Simulation summary

HSE06 with spin–orbit coupling gives holes in delafossite copper scandium oxide (R$\bar{3}$m, no. 166) a thermoelectric power at 900 K and a carrier density of 1e+18 cm⁻³ of 872 μV K⁻¹, a thermoelectric power at 900 K and a carrier density of 1e+19 cm⁻³ of 673 μV K⁻¹, a thermoelectric power at 900 K and a carrier density of 1e+20 cm⁻³ of 475 μV K⁻¹ and a thermoelectric power at 900 K and a carrier density of 1e+21 cm⁻³ of 275 μV K⁻¹.
r²SCAN predicts that La$_{8}$In$_{2}$Sn (Immm, no. 71) has a 5d-projected local density of states at the Fermi level per eV per lanthanum atom of 1.00, a 4f-projected local density of states at the Fermi level per eV per lanthanum atom of 0.10, a 5s-projected local density of states at the Fermi level per eV per indium atom of 0.020, a 5p-projected local density of states at the Fermi level per eV per indium atom of 0.38, a 5s-projected local density of states at the Fermi level per eV per tin atom of 0.016 and a 5p-projected local density of states at the Fermi level per eV per tin atom of 0.23.
r2SCAN+rVV10 gives Ca$_{8}$NiCu$_{2}$ (C2/m, no. 12) a real part ε$_{1}$ of the complex permittivity for 633 nm light of -8.7 and an imaginary permittivity ε″ at 633 nm of 6.8.
r²SCAN gives Hf$_{2}$Mn$_{3}$Al (P6$_{3}$/mmc, no. 194) a CIELAB lightness L* of 79, a CIE a* of 1, a CIE b* of 1 and a chroma in the CIE L*a*b* colour space of 2.
r²SCAN gives Sc$_{3}$InS$_{6}$ (R3, no. 146) an α$_{e}$ of 1.53, a binding energy of the electron polaron of 68 meV, a polaron effective mass m*$_{p}$ (electron) of 1.2 m₀, a dimensionless Fröhlich hole–phonon coupling constant of 1.27, a hole-polaron binding energy E$_{b}$ of 57 meV and a polaron mass for holes of 0.87 m₀.
r²SCAN predicts that hexagonal WO3 (P6/mmm) (-1% biaxial strain in the (11-20) plane) has an average electron effective mass of 0.28 m₀. When unstrained WO3 (P21/c) is measured, the electron mass is 0.9 m_e (298 K, approximate value).
r²SCAN gives Mg$_{2}$Au$_{9}$ (C2/m, no. 12) (remark: metallic, and in good metals electrons carry most of the heat) a B/G of 4.12, a longitudinal speed of sound of 3.35 km s⁻¹, a shear sound velocity of 1.44 km s⁻¹, an average speed of sound of 1.62 km s⁻¹, a Debye temperature (Θ$_{D}$) of 187 K and a minimum lattice thermal conductivity of 0.52 W m-1 K-1.
r²SCAN gives the (20-1) surface of Mg2ZrO4 (C2/m) (ending in O over Mg) a surface energy σ of 1.00 J/m^2.
r²SCAN gives MgCu$_{5}$Ga$_{2}$ (P4/mmm, no. 123) a main component V$_{zz}$ of the EFG tensor at Mg of -0.26 ×10²¹ V/m², a η$_{Q}$(Mg) of 0.00, an absolute value of eQV_zz/h at the magnesium nucleus of 1.23 MHz and a highest Mg NQR frequency of 0.370 MHz.
r²SCAN gives the (100) facet of cubic Laves phase lanthanum dialuminide (top layer half a plane of La, then 2 Al) a direction-averaged surface stress (tensile positive) of 0.8 N/m.
r2SCAN+U+rVV10 predicts that KTlFe$_{2}$I$_{8}$ (C2/m, no. 12) has a V/N of 41.9 Å3/atom.
r²SCAN gives CuInGa (P4$_{2}$/mmc, no. 131) an average Bader volume of Cu of 15.8 Å³, an average Bader volume of In of 20.8 Å³ and an average Bader volume of Ga of 18.8 Å³.
r²SCAN gives Sr$_{2}$PdPtSb$_{2}$ (Pc, no. 7) a frequency of the lowest Γ-point optical mode (negative values denote imaginary frequencies) of 52.09 cm-1.
r2SCAN+rVV10 with HSE06 band edges gives a vacant sulfur site in Ge$_{2}$P$_{2}$S$_{6}$ (Pc, no. 7) (2a position (0.97, 0.23, 0.55), optimal growth conditions for forming this defect) (remark: further charges may be stable) a formation energy with the Fermi level at midgap of 0.94 eV.
HSE predicts that Cs$_{2}$KAsBr$_{6}$ (Fm$\bar{3}$m, no. 225) has a calculated energy gap of 3.68 eV.
HSE predicts that Ga$_{4}$B$_{2}$N$_{4}$AsP (Cm, no. 8) has a calculated energy gap of 1.84 eV.
r2SCAN+rVV10 predicts that the Co(0001)/single-layer MoSi$_{2}$N$_{4}$ contact has a rigid work of separation of 0.468 J/m^2, an interfacial spacing of 3.09 Å, a WF of the contact of 5.02 eV and a sheet-induced vacuum level shift of -1.14 eV.
r²SCAN predicts that Sc$_{2}$O$_{2}$Se (P6$_{3}$/mmc, no. 194) (300 K) has a κ$_{L}$ ∥ a (within one 100 nm grain) of 9.4 W m-1 K-1, a single-grain lattice thermal conductivity κ$_{l}$ (b axis, 100 nm grain) of 9.4 W m-1 K-1 and a c-axis lattice thermal conductivity of a single 100 nm grain of 8.6 W m-1 K-1.
band alignment (HSE06, as a correction to r2SCAN+rVV10) predicts that the (100) facet of NaBiTiO$_{4}$ (Pbcm, no. 57) has a lower of the HSE06 electron and hole injection barriers from CdTe of -0.29 eV, a HSE06 hole injection barrier from CdTe at the lowest-energy surface of -0.29 eV and an E$_{CBM}$ − E$_{CBM}$(CdTe) for the most stable facet in HSE06 of 2.26 eV.
r2SCAN+rVV10 with HSE06 band edges predicts that a cadmium interstitial in hexagonal cesium cadmium tribromide (under the most favorable growth conditions for the defect) (remark: further charges may be stable) has a formation energy with the Fermi level at midgap of 1.65 eV.
r²SCAN predicts that Fe2Co3Ni2 (C2/m) has a main component V$_{zz}$ of the EFG tensor at Fe of 1.59 ×10²¹ V/m², a η$_{Q}$(Fe) of 0.16, a main component V$_{zz}$ of the EFG tensor at Ni of -1.44 ×10²¹ V/m², a η$_{Q}$(Ni) of 0.26, an absolute value of eQV_zz/h at the nickel nucleus of 5.62 MHz and a highest Ni NQR frequency of 2.84 MHz.
HSE06 with spin–orbit coupling gives Hg0.25Zn0.75S0.0625Te0.9375/AlSb on InAs(110) (remark: this method failed a lab check: barrier for electrons) a barrier height for electrons going from Hg$_{0.25}$Zn$_{0.75}$S$_{0.0625}$Te$_{0.9375}$ to AlSb of 0.383 eV.
r²SCAN predicts that HfTiAs$_{2}$Te$_{2}$ (Imm2, no. 44) has a stiffness matrix element C$_{44}$ of 68.1 GPa, a stiffness matrix element C$_{55}$ of 92.4 GPa and a stiffness matrix element C$_{66}$ of 56.0 GPa.
HSE gives MgBe$_{2}$Zn$_{2}$Se$_{5}$ (R3m, no. 160) (at the lattice parameters of MgBe$_{2}$Zn$_{2}$S$_{5}$) a calculated smallest valence-to-conduction band gap at the same k-point of 3.821 eV.